DFT results

1T-HfTe2 was studied in r²SCAN+rVV10, where its density equals 7.78 g/cm³, its energy above competing phases equals -125 meV/atom, its cohesive energy equals 4.88 eV/atom and its states at Fermi level equals 0.12 per eV per atom.

Within WC, CdSnS2 (P3m1) (on the lattice of CdZnS2) is found to have a density of states within about 0.2 eV of the Fermi level of 0.168 states/eV per atom and a mean Fermi velocity of 4.015 10⁵ m/s.